r2SCAN meta-GGA run on Pd6Sn2Sb [P-62m], 119Sn Mössbauer spectrum finished: isomer shift (IS) at the Sn site relative to CaSnO3 or SnO2 = 1.69 mm/s, ΔEQ(Sn) = -1.33 mm/s, Sn-site Vzz = 16.0 ×10²¹ V/m², asymmetry parameter η of the Sn EFG tensor = 0.00
r2SCAN meta-GGA run on Cu3Sn4O12 [#204], 119Sn Mössbauer effect finished: isomer shift (IS) at the Sn site relative to CaSnO3 or SnO2 = 0.06 mm/s, ΔEQ(Sn) = -0.21 mm/s, Sn-site Vzz = 2.56 ×10²¹ V/m², asymmetry parameter η of the Sn EFG tensor = 0.00